First-principles data

Ni5InTe [P4/mmm]; DFT-PBEsol (remark: without LO-TO splitting); highest zone-center phonon: 255 cm⁻¹
orthorhombic YAlO<sub>3</sub>(100)/tetragonal HfO<sub>2</sub>(100) interface; r²SCAN+rVV10 with HSE06 band edges; valence offset (film less substrate): -1.32 eV; conduction offset (film less substrate): -0.272 eV
Sr2CuAl [R3m]; DFT (r2SCAN); density of states within about 0.2 eV of the Fermi level: 0.884 states/eV per atom; Drude plasma energy (mean over directions): 3.372 eV; Drude plasma energy (in the basal plane): 3.692 eV; Drude plasma energy (along c): 2.619 eV; resistivity times mean free path, ρλ (mean over directions): 20.45 10⁻¹⁶ Ω m²; resistivity times mean free path, ρλ (in the basal plane): 18.53 10⁻¹⁶ Ω m²
AuFr<sub>2</sub>HO [P2<sub>1</sub>/m, No. 11]; r²SCAN+rVV10; volume: 30 Å³ per atom
As<sub>6</sub>FeRh [C2/m, No. 12]; DFT (r2SCAN); elastic constant (C44): 77.2 GPa; elastic constant (C55): 88.7 GPa; elastic constant (C66): 76.7 GPa; elastic constant (C15): 4.9 GPa; elastic constant (C25): 1.1 GPa; elastic constant (C35): -4.4 GPa
AlOF [Pnma], at 300 K; DFT (r2SCAN); lattice thermal conductivity (a): 6.8 W/(m K); lattice thermal conductivity (b): 5.3 W/(m K); lattice thermal conductivity (c): 5.8 W/(m K)
AgBaCl<sub>6</sub> [R-3m, No. 166]; DFT-PBEsol; lowest optical phonon at the zone centre (negative if imaginary): 30.06 cm⁻¹
Ba<sub>2</sub>CdTe<sub>5</sub>Th [Cmc2<sub>1</sub>, No. 36]; r²SCAN+rVV10; energy above hull: 0.0 meV/atom; cohesive energy: 4.29 eV/atom; density: 6.30 g/cm³; formation energy with spin-orbit coupling: -1.547 eV/atom
Cd<sub>2</sub>K<sub>2</sub>O<sub>3</sub> [P2<sub>1</sub>/c, No. 14], conduction electrons; r²SCAN with spin–orbit coupling; highest power factor over relaxation time (300 K): 2.0 ×10¹⁰ W/(m K² s); highest power factor over relaxation time (600 K): 5.5 ×10¹⁰ W/(m K² s); highest power factor over relaxation time (900 K): 10 ×10¹⁰ W/(m K² s)
SrCu5Zn7 [Imm2]; DFT (r2SCAN); resistivity times mean free path along worst axis: 13.7 ×10⁻¹⁶ Ω m²
Pm-3m SrTiO3(110) on R-3m SnSb2Te4(0001); r²SCAN+rVV10; work of separation: 0.314 J/m²; shortest distance across: 3.21 Å; interface dipole: 0.0432 eV
AlF<sub>31</sub>Mg<sub>7</sub>OZn<sub>8</sub> [Cmm2, No. 35]; r²SCAN+rVV10; density: 4.18 g/cm³; energy above competing phases: 33 meV/atom; cohesive energy: 4.46 eV/atom
Cr<sub>2</sub>N<sub>5</sub>TiW<sub>2</sub> [P3m1, No. 156], biaxially strained by +1% in the (0001) plane; DFT-PBEsol; volume: 9 Å³ per atom
TlAgCdTe3 [Cm]; Boltzmann equation in r²SCAN (remark: without scattering by electrons); ratio of the best direction's lattice thermal conductivity to the worst's at 300 K by the Boltzmann equation in r2SCAN: 1.15; lattice thermal conductivity in its worst direction at 300 K by the Boltzmann equation in r2SCAN: 1.64 W/(m K); mean lattice thermal conductivity in r2SCAN at 300 K: 1.78 W/(m K)
Al<sub>2</sub>Au<sub>8</sub>Cr [C2/m, No. 12]; DFT (r2SCAN); magnetisation: 0.27 T; spin polarisation at Fermi level: 23 %
CuGaY<sub>2</sub> [Fm-3m, No. 225]; DFT (r2SCAN); plasma frequency: 3.14 eV; rms Fermi velocity: 3.73 ×10⁵ m/s; resistivity times mean free path: 19.8 ×10⁻¹⁶ Ω m²
IrSiTa [Pnma, No. 62]; DFT (r2SCAN); colour CIELAB (L*): 77; colour CIELAB (a*): 2; colour CIELAB (b*): 2; colour CIELAB (C*): 2
AlC<sub>3</sub>Ta<sub>4</sub> MAX phase; DFT (r2SCAN); thermal expansion at 300 K (a): 5.1 ppm/K; thermal expansion at 300 K (b): 5.1 ppm/K; thermal expansion at 300 K (c): 6.5 ppm/K; vs experiment: linear thermal expansion coefficient 8.2 10⁻⁶/K (413 MAX phase, polycrystal, dilatometry)
Au2GeP2 [C2/m]; DFT (r2SCAN); field gradient Vzz (Ge): -3.11 ×10²¹ V/m²; quadrupole coupling size (Ge): 14.8 MHz; highest NQR line (Ge): 2.46 MHz; field gradient Vzz (P): 4.85 ×10²¹ V/m²; field gradient's asymmetry (P): 0.64
CaF<sub>8</sub>K<sub>2</sub>Np [I-4m2, No. 119]; DFT (r2SCAN); energy above hull: 29 meV/atom; cohesive energy: 5.04 eV/atom; density: 4.52 g/cm³; formation energy with spin-orbit coupling: -3.776 eV/atom
CoSi<sub>2</sub>Y [Cmcm, No. 63]; DFT (r2SCAN); elastic constant (C44): 79.1 GPa; elastic constant (C55): 49.9 GPa; elastic constant (C66): 69.1 GPa
trigonal SrMg<sub>2</sub>As<sub>2</sub>(0001)/orthorhombic In<sub>4</sub>Te<sub>3</sub>(100) interface; r²SCAN+rVV10 with HSE06 band edges; valence offset (film less substrate): -0.55 eV; conduction offset (film less substrate): 0.84 eV
CoO<sub>9</sub>Se<sub>3</sub>Sr<sub>2</sub> [P-1, No. 2]; hybrid DFT (HSE06); sizes of the largest moments within atomic spheres (Co): 2.62 μB
alpha-La; DFT (r2SCAN); resistivity times mean free path along worst axis: 13.8 ×10⁻¹⁶ Ω m²
AgIn<sub>5</sub>S<sub>4</sub>Se<sub>4</sub> [P-42m, No. 111]; r²SCAN+rVV10; bulk over shear modulus: 2.30; longitudinal sound speed: 3.30 km/s; transverse sound speed: 1.73 km/s; mean sound speed: 1.93 km/s; Debye temperature: 192 K; minimum lattice thermal conductivity: 0.42 W/(m K)
As<sub>3</sub>Cl<sub>11</sub> [Cm, No. 8]; r²SCAN with spin–orbit coupling; valence spin splitting: 3 meV; conduction spin splitting: 1 meV
Au<sub>5</sub>Si<sub>2</sub>Te<sub>7</sub> [C2, No. 5]; r²SCAN+rVV10; volume: 29 Å³ per atom
NbSi<sub>2</sub> [P6/mmm, No. 191]; DFT (r2SCAN); density: 5.673 g/cm³; mean distance to the nearest neighbour: 2.561 Å; lattice constant a: 4.374 Å; lattice constant c: 2.633 Å; shortest distance from Nb to another atom: 2.633 Å; vs experiment: NbSi2 (hexagonal, P6222): density 5.7 g/cm³ (298 K)
Sr2RhPuO6 [P21/c]; DFT (r2SCAN); sizes of spin moments (with spin-orbit coupling, Pu): 2.63 μB; net spin moment (with spin-orbit coupling): 2.86 μB per formula unit
o'-O<sub>5</sub>P<sub>2</sub>; r²SCAN+rVV10; hole density of states mass: 9.9 m_e; effective density of valence states at 300 K: 7.8e+20 per cm³; distance to the next valence band: 0.00 eV
C<sub>14</sub>H<sub>4</sub>O<sub>6</sub> [P2<sub>1</sub>/c, No. 14]; r²SCAN+rVV10; energy above hull: 211 meV/atom; cohesive energy: 6.00 eV/atom; density: 1.86 g/cm³
GeNiZr [P4/nmm, No. 129], substitutional Bi on the Ge site (Bi<sub>Ge</sub>), 1/8 substitution; DFT (r2SCAN); lattice constant a: 3.897 Å; lattice constant c: 6.429 Å; mean distance from the doped site to its 9 nearest neighbours: 2.784 Å; change in volume per atom: 3.085 %